Computed values

At the DFT-r2SCAN level, ordered BaAg2Sb0.5As1.5 (P-4m2) shows a theoretical bandgap of 0.0 eV. At the DFT-HSE06 level, cubic gadolinium(III) oxide shows a theoretical bandgap of 5.2 eV. Experiment gives it a band gap of 5.3 eV (bixbyite). According to DFT-HSE06, the (110) surface of Fe3Co3Pt2Ni2 (P4mm) (3.9 Å film) has a theoretical bandgap of 0.0 eV. At the DFT-HSE06 level, BaPtSn2Si (I4mm) shows a theoretical bandgap of 0.0 eV. At the DFT-PBEsol level, MgCd2Ga (Cmcm) shows a theoretical bandgap of 0.0 eV. According to DFT-HSE06, AgCuSe3 (C2/c) has a theoretical bandgap of 0.0 eV. According to r²SCAN+D3(BJ)-ATM, Zr3GeO8 (I-42m) ((110) in-plane biaxial strain of +2%, no out-of-plane cell relaxation) has a theoretical bandgap of 4.4 eV. According to DFT-HSE06, In4Se (I4/m) has a theoretical bandgap of 0.0 eV. According to LAK, CrMnPt6 (P4/mmm) (+2% biaxial strain in the (110) plane) has a theoretical bandgap of 0.0 eV. According to GW (G0W0 from r²SCAN), pyrochlore yttrium dititanate (Fd-3m) has a theoretical bandgap of 4.8 eV. At the DFT-HSE06 level, K4TlCl5 (I4/m) shows a theoretical bandgap of 5.0 eV. According to DFT-r2SCAN, Al11S16 (P-4m2) has a theoretical bandgap of 0.0 eV.